rutile HfO2 (P42/mnm), O vacancy by r2SCAN with HSE06 band edges (remark: further charges may be stable) → full width at half maximum of the emission band at 300 K for hole capture at charge +1 0.64 eV
TaMo3BeB3 (Amm2) by r2SCAN → ⟨V$_{Bader}$⟩(Ta) 11.9 Å3, ⟨V$_{Bader}$⟩(Mo) 14.2 Å3, ⟨V$_{Bader}$⟩(Be) 2.8 Å3, ⟨V$_{Bader}$⟩(B) 9.6 Å3
Pd5AuBi4 (I4) by r2SCAN → electronic DOS at the Fermi energy 0.41 per eV per atom
La6BiO12 (R-3), Cl substituting for O (next to 1 Bi), 1 in 24 by SG4 → DOS within ~0.4 eV of E$_{F}$ 0.725 states/eV per atom
hexagonal B$_{3}$H$_{12}$Li$_{2}$Rb (P6$_{2}$22), CB electrons by HSE06+SOC → max. power factor/τ (T = 300 K) 3.0 ×10¹⁰ W/(m K² s), max. power factor/τ (T = 600 K) 7.0 ×10¹⁰ W/(m K² s), max. power factor/τ (T = 900 K) 9.9 ×10¹⁰ W/(m K² s)
orthorhombic AsHf$_{4}$Si$_{3}$Te$_{4}$ (Pmm2) by r2SCAN → mass per unit volume 8.18 g/cc, E$_{hull}$ (compound itself excluded from the hull) 15 meV/atom, cohesive energy 5.11 eV per atom, electronic DOS g(E$_{F}$) 0.18 per eV per atom
hexagonal C(0001) on rhombohedral InGaZnO$_{4}$(11$\bar{2}$0) by r2SCAN+rVV10 with HSE06 band edges (remark: this method failed a lab check: a barrier's change between two metals on one substrate) → electron Schottky barrier 0.79 eV, hole Schottky barrier 2.20 eV
(10$\bar{1}$)-oriented triclinic potassium orthostannate surface (P$\bar{1}$) by r2SCAN → surface energy 0.38 J m-2
BaMn2Ga9 (P6/mmm) by r2SCAN → product of resistivity and electron mean free path along the least favourable axis 28.0 ×10⁻¹⁶ Ω m²
CsSr2GaO4 (Cmcm) by r2SCAN shifted to the HSE06 gap → static refractive index n(0) 1.81, electronic dielectric constant 3.28, refractive index at a wavelength of 589 nm 1.84, long-wavelength Δn 0.016, birefringence at a wavelength of 589 nm 0.017, Abbe coefficient 36
monoclinic C$_{2}$CuN$_{7}$Sr$_{6}$ (P2$_{1}$/c) by r2SCAN → bulk modulus B 63 GPa
Na2Mg2FeH8 (Pbam) by HSE06 → electronic dielectric constant 3.41, index of refraction (n) 1.85, birefringence Δn 0.130, reflectivity below the band gap 0.089, electronic polarizability 13.5 Å³ per formula unit
(001)-oriented tetragonal AlInP$_{2}$ surface (I$\bar{4}$2d), top layer half a plane of InAl, then 2 P, from the bulk band edges by r2SCAN → VBM depth below vacuum 5.20 eV
orthorhombic As$_{2}$Ca$_{2}$GeLa$_{3}$N (Cmcm), temperature: 300, bands: hse06 by derived from Boltzmann transport at a constant relaxation time (r2SCAN's bands fitted to HSE06's, with spin-orbit coupling), and from Boltzmann transport with scattering in proportion to the density of states (r2SCAN's bands fitted to HSE06's, with spin-orbit coupling) → undoped Seebeck coefficient at 300 K on which both scattering models agree 0.0 μV K⁻¹
tetragonal Au$_{9}$InSn$_{2}$ (P4/mmm) by PBEsol → enthalpy of formation -0.08 eV per atom
tetragonal BaPdSn$_{2}$Zn (P4/nmm) by r2SCAN → Fermi-level density of states g(E$_{F}$) in the presence of SOC 0.41 per eV per atom